SevenNet-l3i5 (machine-learned potential) run on Pb₂SbAs₃O₁₂ [P312] finished: cell volume V (18 atoms) = 247.8 Å³
r2SCAN+D3(BJ) run on Nb₂WS₄Se₂ [P3m1] finished: cell volume V (Z = 1) = 183.0 Å³
r²SCAN run on In₅Zn₃ [Cmmm] finished: cell volume V = 350.9 Å³, number of atoms in the cell = 16
PBEsol run on HfCoNiSi2 [I-4m2] finished: cell volume V = 131.0 Å³, number of formula units Z = 2
r2SCAN+rVV10 run on Tl₂GeSiTe₄ [I-42m] finished: cell volume V = 502.9 Å³, number of atoms in the cell = 16
LDA run on Ba4SeTe3 [Pmmm] finished: cell volume V = 312.5 Å³, number of formula units Z = 1
r²SCAN run on BaSb2AlGaO7 [R3] finished: cell volume V (hexagonal axes, 36 atoms) = 635.8 Å³
SevenNet-l3i5 (machine-learned potential) run on Hf₂CaSrO₄F₄ [Pm] finished: cell volume V = 156.4 Å³, number of formula units Z = 1, volume per atom = 13.03 Å³
PBEsol run on TiBaO₃ [R-3] finished: cell volume V (hexagonal axes) = 421.2 Å³, number of atoms in the cell = 30
PBEsol run on Ni₄PdCo [F-43m] finished: cell volume V (24 atoms) = 274.8 Å³
r²SCAN run on Nb₁₀Bi₂O₇ [I4/mmm] finished: cell volume V = 563.2 Å³, number of formula units Z = 2, volume per atom = 14.82 Å³
r2SCAN+rVV10 run on GaSb₃O₆ [P2₁] finished: cell volume V = 318.6 Å³, number of formula units Z = 2
TPSS run on Sn₂SrTe₃ [P-3m1] finished: cell volume V = 207.6 Å³, number of formula units Z = 1
r²SCAN run on Zr2Mn3Al [P63/mmc] finished: cell volume V (12 atoms) = 202.9 Å³
HSE06 run on Nb₂LaCsO₇ [Pmc2₁] finished: cell volume V (22 atoms) = 344.1 Å³
r2SCAN+U run on CoPO4 [C2221] finished: cell volume V (Z = 4) = 345.4 Å³, volume per atom = 14.39 Å³
r²SCAN run on GaGeO₃ [P-31m] finished: cell volume V (10 atoms) = 125.1 Å³
PET-OMAD-S+D3(BJ) (machine-learned potential) run on AlIn₃As₄ [Pmm2] finished: cell volume V = 207.7 Å³, number of formula units Z = 1
r2SCAN+rVV10 run on wurtzite ZnS [P63mc] finished: cell volume V = 77.44 Å³, number of formula units Z = 2
r²SCAN run on In₄Ag₃PtBa₂ [P-4m2] finished: cell volume V (10 atoms) = 264.7 Å³
r2SCAN+U run on CrF2 [P42/mnm] finished: cell volume V = 83.28 Å³, number of atoms in the cell = 6
r²SCAN run on NbVCN [P3m1] finished: cell volume V (4 atoms) = 39.44 Å³
HSE06 run on AlInZn₃Se₆ [R3] finished: cell volume V (hexagonal axes) = 827.6 Å³, number of atoms in the cell = 33
r²SCAN run on Pd₅Rh [Cmmm] finished: cell volume V = 176.6 Å³, number of formula units Z = 2
r²SCAN run on Ga₂GeTe [I-42d] finished: cell volume V = 424.3 Å³, number of formula units Z = 4, volume per atom = 26.52 Å³
PBE run on Pt₂YLa₂ [P4/mbm] finished: cell volume V (10 atoms) = 263.8 Å³
r²SCAN run on AlPt₃Na [P6/mmm] finished: cell volume V (10 atoms) = 171.1 Å³, volume per atom = 17.11 Å³
vdW-DF3-opt2 run on Au₅Sc [F-43m] finished: cell volume V = 450.1 Å³, number of formula units Z = 4
SevenNet-0 (machine-learned potential) run on EuC2 [I4/mmm] finished: cell volume V (Z = 2) = 102.3 Å³, volume per atom = 17.05 Å³
r²SCAN run on Li2MgTiO4 [C2] finished: cell volume V = 143.2 Å³, number of atoms in the cell = 16
r²SCAN run on CdHgSBr [Cmmm] finished: cell volume V (Z = 8) = 889.6 Å³, volume per atom = 27.80 Å³
r2SCAN+rVV10 run on AlGaCu₂Se₄ [I-42m] finished: cell volume V = 342.6 Å³, number of atoms in the cell = 16